Calculations on K3LuBr6 [R-3c] with r²SCAN+rVV10 yield a volume of the unit cell (hexagonal axes) of 2045 Å³ and a number of atoms in the cell of 60.

With Stillinger-Weber (force field), we obtain for CdHg4STe4 [Imm2] a unit-cell volume of 635.7 Å³, a number of formula units Z of 2 and a volume per atom of 31.78 Å³.

With RPBE, we obtain for face-centered cubic Ni a unit cell volume of 45.14 Å³ and a number of atoms in the cell of 4.

Calculations on Cu1 Ge1 Se1 Te1 [P4/mmm, #123] with GGA-PBEsol yield a unit cell volume (Z = 1) of 81.88 Å³.

With PET-OMat-S (machine-learned potential), we obtain for TaAlN [P4/nmm] a cell volume V (6 atoms) of 80.44 Å³ and a volume per atom of 13.41 Å³.

Calculations on Co4 Ge3 Si1 V4 [P-43m, #215] with HSE yield a unit cell volume (12 atoms) of 158.9 Å³ and a volume per atom of 13.24 Å³.

Calculations on NbCo3 [P63mc] with MACE-MPA-0 (a learned potential that was trained on PBE), at its own relaxed structure and not DFT's yield a unit cell volume of 300.2 Å³, a number of formula units Z of 6 and a volume per atom of 12.51 Å³.

Calculations on As2 Ba2 Hg3 O2 [I4/mmm, #139] with GGA-PBEsol yield a cell volume (Z = 2) of 385.8 Å³ and a volume per atom of 21.43 Å³.